Compound, Symmetry, System, Method, Remark, Result
FeNb4Te4, Pbam, -, r²SCAN+rVV10, -, ⟨q_Bader⟩(Fe) -0.96 e; ⟨q_Bader⟩(Nb) 0.98 e; ⟨q_Bader⟩(Te) -0.74 e
Pd8Pt2Ga, C2/m, -, DFT-r2SCAN, -, interband part of Im ε(ω) at a photon energy of 3 eV 10; interband part of Im ε(ω) at a photon energy of 5 eV 4.9
"glassy O-In-Ga-Zn (14.3 at.% In, 14.3 at.% Ga and 14.3 at.% Zn, balance O)", -, -, r²SCAN+rVV10, a learned potential made the glass; this method failed its lab check; its conductivities tend to be low, κAF(600 K) 0.876 W m⁻¹ K⁻¹
VSn4, "Im-3m, no. 229", -, DFT-r2SCAN, -, 3d-projected local density of states at the Fermi level per eV per vanadium atom 0.58; 5s-projected local density of states at the Fermi level per eV per tin atom 0.077; 5p-projected local density of states at the Fermi level per eV per tin atom 0.24
Zn(N3)2, "C2, no. 5", valence-band holes, r²SCAN with spin–orbit coupling, -, (S²σ/τ)_max at room temperature 7.2 ×10¹⁰ W/(m K² s); (S²σ/τ)_max at T = 600 K 16 ×10¹⁰ W/(m K² s); (S²σ/τ)_max at T = 900 K 19 ×10¹⁰ W/(m K² s)
ZnAl2Se4, "P-42m, no. 111", -0.75% [110] uniaxial strain, DFT-PBEsol, -, static dielectric constant 9.4
K2NiF4-type SrLaCoO4, "I4mm, no. 107", -, r²SCAN with spin–orbit coupling, -, valence-band spin-splitting energy 9 meV; conduction band spin-splitting energy 0.00 meV
TlZnVF6, "Imma, no. 74", -, r²SCAN+U, -, ⟨q_Bader⟩(Tl) 0.92 e; ⟨q_Bader⟩(Zn) 1.54 e; ⟨q_Bader⟩(V) 2.13 e; ⟨q_Bader⟩(F) -0.76 e
Ni (001)/corundum-type In2O3 (0001) interface, -, -, r²SCAN+rVV10 with HSE06 band edges, -, n-type Schottky barrier -0.545 eV
Li2Rh3B2, "Pbam, no. 55", -, DFT-r2SCAN, -, Re(ε) at 633 nm 3.3; ε2 at 633 nm 17
"cubic ZnTe (111)B on cubic Mg2Ge (111), lattice match 3", -, -, r²SCAN+rVV10, -, separation work 1.00 J m⁻²; shortest distance across the interface 2.38 Å; interface dipole Δ 1.32 eV
V6GePb, "Pm-3, no. 200", under 6 GPa pressure, r²SCAN+rVV10, -, mean density of states in a window of roughly ±0.2 eV centred on EF 1.433 states/eV per atom
Ag2ZnSnS4, Pmn21, -, DFT-r2SCAN, -, calculated smallest valence-to-conduction band separation at the same k-point 0.82 eV
Zr3Fe, "C2/m, no. 12", -, DFT-r2SCAN, -, formation energy per atom 0.00 eV/atom
SrGa2O4, "P2_1/c, no. 14", "(10-1)-oriented surface, top layer a half layer of Sr, then 2 O, from the bulk band edges", DFT-r2SCAN, -, surface electron affinity χ 1.87 eV
ZnGaAl, "I4mm, no. 107", -, DFT-r2SCAN, -, 3d-projected local density of states at the Fermi level per eV per zinc atom 0.013; 4s-projected local density of states at the Fermi level per eV per gallium atom 0.12; 4p-projected local density of states at the Fermi level per eV per gallium atom 0.28; 3p-projected local density of states at the Fermi level per eV per aluminum atom 0.26
ScRhTe, "F-43m, no. 216", -, DFT-r2SCAN, -, 11 component of the elastic stiffness tensor in Voigt notation 187 GPa; 12 component of the elastic stiffness tensor in Voigt notation 87.5 GPa; 44 component of the elastic stiffness tensor in Voigt notation 53.8 GPa
Sc4N2S3, "C2/m, no. 12", -, DFT-r2SCAN, -, 11 component of the elastic stiffness tensor in Voigt notation 174 GPa; 12 component of the elastic stiffness tensor in Voigt notation 65.6 GPa; 13 component of the elastic stiffness tensor in Voigt notation 56.7 GPa; 22 component of the elastic stiffness tensor in Voigt notation 206 GPa; 23 component of the elastic stiffness tensor in Voigt notation 54.6 GPa; 33 component of the elastic stiffness tensor in Voigt notation 171 GPa
K2WO3S, "C2/m, no. 12", "neutral vacant W site, periodic cell with 28 atoms", HLE17, -, calculated maximum gap around the Fermi energy 2.736 eV; calculated occupied-unoccupied gap 2.736 eV
CdHgZn2Se4, P-42m, -, Stillinger-Weber (force field), -, volume per atom 25.2 Å³ per atom
Rb2MnI6, "Fm-3m, no. 225", "(111)-oriented surface, thickness t = 12.8 Å", PBEsol+SOC, doubtful, electron work function 5.28 eV
K2TlYCl6, "P2_1/c, no. 14", -, r²SCAN+rVV10, -, principal EFG component Vzz at the Y site 1.08 ×10²¹ V/m²; EFG asymmetry parameter η at the Y site 0.78
EuIrGe2, "Cmcm, no. 63", -, DFT-r2SCAN, -, 44 component of the elastic stiffness tensor in Voigt notation 38.0 GPa; 55 component of the elastic stiffness tensor in Voigt notation 22.0 GPa; 66 component of the elastic stiffness tensor in Voigt notation 29.7 GPa
Rb2SnI2Cl2, "I4/mmm, no. 139", -, r²SCAN+rVV10, -, volume per atom 39.2 Å³ per atom